Simulation summary

We ran RPBE on Cu2Sb (P4/nmm) and found that its unit cell volume is 103.3 Å³ and its number of atoms in the cell is 6.
When Cs2ZnCo2Se4 (P42/nnm) is calculated with r2SCAN+rVV10, the unit cell volume (18 atoms) is 484.9 Å³.
When AgAuS2 (C2/m, no. 12) is calculated with r2SCAN+D3(BJ), the cell volume V is 160.0 Å³ and the number of formula units Z is 2.
When rubidium hydrogen sulfide (I4mm, no. 107) is calculated with DFT (LDA), the unit cell volume is 153.5 Å³ and the number of atoms in the cell is 6.
We ran DFT-r2SCAN on HoHg (Pm-3m, no. 221) and found that its conventional cell volume (Z = 1) is 49.50 Å³.
When PrRu4P12 (Im-3, no. 204) is calculated with DFT-r2SCAN, the unit cell volume (34 atoms) is 527.3 Å³ and the volume per atom is 15.51 Å³.
When cesium hexafluoroiridate(IV) (Fm-3m, no. 225) is calculated with CHGNet 0.3.0 (machine-learned potential), the volume of the conventional unit cell (Z = 4) is 787.0 Å³.
We ran DFT-r2SCAN on Al11S16 (P-4m2, no. 115) and found that its unit cell volume (Z = 1) is 493.3 Å³ and its volume per atom is 18.27 Å³.